Simulation summary

Crystal & Symmetry & Theory & Unit cell volume [Å³] & Number of formula units Z & Volume per atom [Å³] \\
\hline
ErPdAs & P63/mmc & r2SCAN & 233.8 & 4 & 19.48 \\